Computed values

r2SCAN+rVV10 gives amorphous Bi-doped TiO2 (9 cation % Bi) (remark: a learned potential made the glass; this method failed its lab check; its conductivities tend to be low) an Allen-Feldman thermal conductivity at 100 K of 0.470 W/m-K, an Allen-Feldman thermal conductivity at 150 K of 0.705 W/m-K, an Allen-Feldman thermal conductivity at 200 K of 0.879 W/m-K, an Allen-Feldman thermal conductivity at 250 K of 1.00 W/m-K, an Allen-Feldman thermal conductivity at 400 K of 1.20 W/m-K and an Allen-Feldman thermal conductivity at 500 K of 1.26 W/m-K.
LDA gives CaPtH4(110) (Immm) (12.0 Å film) (remark: doubtful: it includes the strain energy of another functional's geometry) a γ_surf of 0.49 J m-2.
r²SCAN gives the (100) surface of Ag2HgSiSe2S2 (C2) a γ_surf of 0.26 J m-2.
rVV10 gives ordered InSe0.75S0.25 (R3m) (+2% biaxial strain in the (0001) plane, other dimensions held) an energy relative to the unstrained structure of 5.982 meV per atom and an average in-plane stress (σxx + σyy)/2 (tensile > 0) of 1.543 GPa.